1. GaInN₂ (space group P3m1, #156): LDA conventional cell volume 51.97 Å³, number of atoms in the cell 4, volume per atom 12.99 Å³
2. L12 Zn₃Ti (space group Pm-3m, #221): PBE conventional cell volume 60.46 Å³, number of atoms in the cell 4
3. Pd3Au2Bi (space group P4/mmm): r2SCAN conventional cell volume 210.4 Å³, number of atoms in the cell 12
4. TiCrO₃ (space group P-1, #2): r2SCAN+U conventional cell volume 102.5 Å³, number of atoms in the cell 10
5. GaIn₅SbAs₅ (space group Cm, #8): PBEsol conventional cell volume 678.2 Å³, number of atoms in the cell 24
6. Co4Pt3Ni (space group Immm): PBEsol conventional cell volume 196.8 Å³, number of formula units Z 2
7. NpO₃ (space group C2/c, #15): r2SCAN conventional cell volume (Z = 4) 281.9 Å³
8. ZnRb₂GeSe₄ (space group P4₂/mcm, #132): PET-OMAD-S (machine-learned potential) conventional cell volume 419.8 Å³, number of atoms in the cell 16